Calculations on C3CoSc2Ti [P4/mmm, No. 123] with GGA-PBEsol yield a formation energy of -0.43 eV/atom.
With r2SCAN+U, we obtain for Cu3F12NiRb2 [R-3m, No. 166] a magnetisation of 0.015 T and a spin polarisation at Fermi level of -52 %.
With r²SCAN, we obtain for the (001) surface of SrMgP3O2N5 [P21/c] (ending in P over 2 N, from the bulk band edges) a surface electron affinity of 0.92 eV.
Calculations on Br4ClCs8H3 [R-3m, No. 166] with r2SCAN+rVV10 shifted to the HSE06 gap yield a refractive index at long wavelengths of 1.64, an electronic permittivity of 2.68, a refractive index at 589 nm of 1.67, a birefringence at long wavelengths of 0.006, a birefringence at 589 nm of 0.008 and a Abbe number of 28.
With r2SCAN+rVV10, we obtain for fcc copper(110) with a hexagonal Pt2Si3(10-10) overlayer, fit 4 a work of separation of 2.89 J/m², a shortest distance across of 2.29 Å and a contact potential of 0.376 eV.
Calculations on CuLaOSb [P4/nmm, No. 129] with r²SCAN yield an electrons per atom (filled shells, Sb 5s) of 1.7, a band centre from the Fermi level (filled shells, Sb 5s) of -9.26 eV, an electrons per atom (filled shells, Sb 5p) of 3.9, a band centre from the Fermi level (filled shells, Sb 5p) of -2.40 eV, an electrons per atom (filled shells, O 2p) of 4.7 and a band centre from the Fermi level (filled shells, O 2p) of -3.91 eV.
With PET-MAD-S 1.6 (machine-learned potential), we obtain for InP4ScY2 [I-4m2, No. 119] (remark: without LO-TO splitting) a highest zone-center phonon of 301 cm-1.
Calculations on β-Ga2O3/β-Al0.25Ga1.75O3 on β-AlGaO3(−201) with a dielectric-dependent hybrid + spin-orbit coupling (remark: this method failed a lab check: barrier for holes) yield a hole barrier from the first layer into the second of 0.038 eV.
With r2SCAN+rVV10, we obtain for tetragonal BST50(110) [perovskite (100)] with a spinel zinc chromite (100) overlayer a work of separation of 2.14 J/m², a shortest distance across of 1.90 Å and an interface dipole of 1.44 eV.
Calculations on Ca3Mn2O14Si4 [C2/c, No. 15] with r2SCAN+U yield an other spins edge below the valence band top of 0.67 eV and an other spins edge above the conduction band bottom of 1.45 eV.
Calculations on amorphous Si59Al24Ba17 oxide with r2SCAN+rVV10 (remark: a learned potential made the glass) yield an electronic dielectric constant of 2.46 and a static dielectric constant of 7.36.
Calculations on CuRu4Ti3 [R-3m, No. 166] with PET-MAD-S 1.6 (machine-learned potential) yield a volume of 14.0 Å³/atom.
With r2SCAN+U, we obtain for CrMnO4 [P21/c, No. 14] a quadrupole coupling size (Cr) of 5.86 MHz and a highest NQR line (Cr) of 3.06 MHz.
With HSE, we obtain for a (100)-oriented orthorhombic PdTi martensite surface (6.8 Å slab) (remark: doubtful: it includes the strain energy of another functional's geometry) a surface energy of 1.90 J/m2.
With r²SCAN, we obtain for Sr6YAl(BO3)6 [R-3] an electronic permittivity by r2SCAN of 3.01.
Calculations on free carriers (electrons) in GeO6S2 [P21/c, No. 14] with r2SCAN + spin-orbit coupling yield a Seebeck coefficient at 300 K (doping 1e+18 per cm³) of -438 μV/K, a Seebeck coefficient at 300 K (doping 1e+19 per cm³) of -244 μV/K and a Seebeck coefficient at 300 K (doping 1e+20 per cm³) of -86 μV/K.
Calculations on CoGeS [P21, No. 4] with r²SCAN yield an electron effective mass of 1.90 m_e.
Calculations on F5GaSr [C2/c, No. 15] with r²SCAN yield a rms displacement at 298 K (Sr, a) of 0.093 Å, a rms displacement at 298 K (Sr, b) of 0.092 Å, a rms displacement at 298 K (Sr, c) of 0.092 Å, a rms displacement at 298 K (Ga, a) of 0.089 Å, a rms displacement at 298 K (Ga, b) of 0.083 Å and a rms displacement at 298 K (Ga, c) of 0.086 Å.
Calculations on Yb(CH3ON)2(HCO2)3 [C2, No. 5] with r²SCAN yield a formation energy of -1.01 eV/atom.
Calculations on In2S5Zn2 [R3m, No. 160] with HSE06 + spin-orbit coupling yield a undoped Seebeck coefficient (a, 600 K) of -286 μV/K, a undoped Seebeck coefficient (a, 900 K) of -173 μV/K, a undoped Seebeck coefficient (c, 600 K) of -793 μV/K and a undoped Seebeck coefficient (c, 900 K) of -550 μV/K.
With Boltzmann equation in PET-MAD, on a structure that the potential relaxed and DFT didn't, we obtain for Cu2MgO4Zr [P2/m, No. 10] (temperature: 300) a mean lattice thermal conductivity at 300 K by the Boltzmann equation in a learned potential of 7.18 W/(m K), a lattice thermal conductivity in its best direction at 300 K by the Boltzmann equation in a learned potential of 10.26 W/(m K), a lattice thermal conductivity in its worst direction at 300 K by the Boltzmann equation in a learned potential of 4.65 W/(m K), a ratio of the best direction's lattice thermal conductivity to the worst's at 300 K by the Boltzmann equation in a learned potential of 2.21, a mean lattice thermal conductivity with one isotope of each element at 300 K by the Boltzmann equation in a learned potential of 7.29 W/(m K) and a mean width of the phonons, as a share of their frequency, at 300 K by the Boltzmann equation in a learned potential of 2.90 %.
With r2SCAN+rVV10, we obtain for C24H32N2O4 [P-1, No. 2] a mean Bader charge (C) of 0.25 e, a mean Bader charge (H) of 0.04 e, a mean Bader charge (O) of -1.17 e and a mean Bader charge (N) of -1.25 e.
Calculations on Y2Rh3ZnSi4 [P-4m2] with r²SCAN yield a mean Bader charge (Y) of 1.77 e, a mean Bader charge (Rh) of -1.54 e, a mean Bader charge (Zn) of 0.08 e and a mean Bader charge (Si) of 0.25 e.
With DD-RSH-CAM with spin-orbit coupling, we obtain for BiLiSr4Te3 [Pbcm, No. 57] a computed band gap of 1.70 eV.